GdMg4Pd5 (space group P4/m); DFT-r2SCAN; net magnetic moment per formula unit 0.00 μB
La2MgNiO6 (space group #148); r2SCAN+U; net magnetic moment per formula unit 0.00 μB
Cs2SnTeSe2 (space group #12); DFT-r2SCAN; net magnetic moment per formula unit 0.00 μB
Hf3In2C2 (space group #166); DFT-r2SCAN; net magnetic moment per formula unit 0.00 μB